Q: What does r2SCAN+rVV10 give for K2AgCuCl4 in Imma, no. 74?
A: The energy above the hull (EAH) is 81 meV per atom, the cohesive energy per atom is 3.19 eV/atom and the density is 3.15 g/cm^3.

Task: estimate the r²SCAN result for MgZnSeS in P3m1, no. 156.
Answer: energy above the hull (EAH) 24 meV per atom, cohesive energy per atom 3.41 eV/atom and density 3.66 g/cm^3

Task: estimate the r²SCAN result for Yb3AgO6 in P-1, no. 2.
Answer: energy above the hull (EAH) 0.0 meV per atom, cohesive energy per atom 5.24 eV/atom, density 9.31 g/cm^3 and E_form (SOC) -2.681 eV/atom

Q: What does r2SCAN+U give for TiSn2V3(PO4)6 in P1, no. 1?
A: The energy above the hull (EAH) is 30 meV per atom, the density is 3.54 g/cm^3 and the E_form (SOC) is -2.485 eV/atom.

Task: estimate the r2SCAN+U result for Cs2Zn3PuF12 in C2/m, no. 12.
Answer: energy above the hull (EAH) 36 meV per atom and density 5.02 g/cm^3

Q: What does r²SCAN give for BaCu4Te3 in Cmcm?
A: The energy above the hull (EAH) is 25 meV per atom, the cohesive energy per atom is 3.61 eV/atom, the density is 6.79 g/cm^3 and the E_form (SOC) is -0.554 eV/atom.

Task: estimate the r2SCAN+U result for Ba2CeTaO6 in C2/m.
Answer: energy above the hull (EAH) 0.0 meV per atom and density 7.19 g/cm^3

Task: estimate the r2SCAN+rVV10 result for brucite Mg(OH)2 in P-3m1.
Answer: energy above the hull (EAH) 0.0 meV per atom, cohesive energy per atom 4.35 eV/atom and density 2.47 g/cm^3
In the lab, it shows a cohesive energy of 2005.9 kJ/mol (298.15 K, atomisation enthalpy at 298 K) and a density of 2.4 g/cm³ (brucite, synthetic).

Task: estimate the r2SCAN+rVV10 result for MgHgTe2 in P3m1.
Answer: energy above the hull (EAH) 78 meV per atom, cohesive energy per atom 2.41 eV/atom, density 6.48 g/cm^3 and E_form (SOC) -0.519 eV/atom

Q: What does r²SCAN give for Ag(IO3)2 in P21, no. 4?
A: The energy above the hull (EAH) is 24 meV per atom, the cohesive energy per atom is 2.74 eV/atom, the density is 5.34 g/cm^3 and the E_form (SOC) is -0.230 eV/atom.

Q: What does r2SCAN+U give for SrMg14VO16 in Pmmm, no. 47?
A: The energy above the hull (EAH) is 112 meV per atom and the density is 3.82 g/cm^3.

Task: estimate the r2SCAN+rVV10 result for C12H11NO3S2 in P-1, no. 2.
Answer: energy above the hull (EAH) 232 meV per atom, cohesive energy per atom 4.93 eV/atom and density 1.66 g/cm^3

Task: estimate the r²SCAN result for Ra2PoO4 in I4/mmm, no. 139.
Answer: energy above the hull (EAH) 0.0 meV per atom, cohesive energy per atom 4.46 eV/atom, density 8.75 g/cm^3 and E_form (SOC) -2.017 eV/atom

Q: What does r2SCAN+rVV10 give for tungsten disulfide (WS2) in P-6m2, no. 187?
A: The energy above the hull (EAH) is 24 meV per atom, the cohesive energy per atom is 5.74 eV/atom, the density is 6.93 g/cm^3 and the E_form (SOC) is -0.867 eV/atom.
When WS2 (P63/mmc) is measured, the cohesive energy is 5.78 eV per atom. When WS2 (hexagonal, P63/mmc) is measured, the formation enthalpy is -259.4 kJ/mol (298 K). When WS2 (tungstenite, P63/mmc) is measured, the density is 7.7325 g/cm³ (X-ray).

Q: What does r²SCAN give for SrBe(OH)4 in I41/acd, no. 142?
A: The energy above the hull (EAH) is 0.0 meV per atom, the cohesive energy per atom is 4.54 eV/atom and the density is 2.84 g/cm^3.

Task: estimate the r²SCAN result for Cu3In3Ta2S8 in C2, no. 5.
Answer: energy above the hull (EAH) 116 meV per atom, cohesive energy per atom 4.35 eV/atom, density 4.70 g/cm^3 and E_form (SOC) -0.695 eV/atom

Q: What does r2SCAN+rVV10 give for SnP2Se3S3 in R3, no. 146?
A: The energy above the hull (EAH) is 8 meV per atom, the cohesive energy per atom is 3.39 eV/atom, the density is 3.87 g/cm^3 and the E_form (SOC) is -0.294 eV/atom.

Task: estimate the r2SCAN+rVV10 result for Ac2NSeBr in C2/m, no. 12.
Answer: energy above the hull (EAH) 48 meV per atom, cohesive energy per atom 5.42 eV/atom, density 7.04 g/cm^3 and E_form (SOC) -2.081 eV/atom

Q: What does r²SCAN give for ZnSnO2 in C2/m, no. 12?
A: The energy above the hull (EAH) is 128 meV per atom, the cohesive energy per atom is 3.99 eV/atom, the density is 5.87 g/cm^3 and the E_form (SOC) is -1.385 eV/atom.

Q: What does r²SCAN give for Li3Rh2PuS6 in C2/m?
A: The energy above the hull (EAH) is 32 meV per atom, the cohesive energy per atom is 4.30 eV/atom, the density is 5.37 g/cm^3 and the E_form (SOC) is -1.249 eV/atom.

Task: estimate the r2SCAN+rVV10 result for ZnIn2Cl2F2 in C2/m.
Answer: energy above the hull (EAH) 16 meV per atom, cohesive energy per atom 3.31 eV/atom and density 4.58 g/cm^3

Task: estimate the r2SCAN+rVV10 result for KAgB2Br8 in R-3, no. 148.
Answer: energy above the hull (EAH) 14 meV per atom, cohesive energy per atom 3.15 eV/atom and density 4.21 g/cm^3

Q: What does r²SCAN give for Li3ScRh2O6 in C2/m, no. 12?
A: The energy above the hull (EAH) is 1 meV per atom, the cohesive energy per atom is 5.09 eV/atom and the density is 5.35 g/cm^3.

Task: estimate the r2SCAN+rVV10 result for RbNa3Ag2As2 in Pm, no. 6.
Answer: energy above the hull (EAH) 50 meV per atom, cohesive energy per atom 2.49 eV/atom and density 4.28 g/cm^3